| compound | space group | method | depth of absorption at 30.4 nm by TDDFT [nm] | depth of absorption at 58.4 nm by TDDFT [nm] | reflectance at 30.4 nm by TDDFT [%] | reflectance at 58.4 nm by TDDFT [%] |
|---|---|---|---|---|---|---|
| orthorhombic CoGaAl2 | Cmcm, no. 63 | r2SCAN | 43.2 | 30.7 | 0.23 | 5.2 |
| tetragonal ScIr2B2 | I4/mmm, no. 139 | r2SCAN | 9.3 | 6.7 | 3.85 | 21.1 |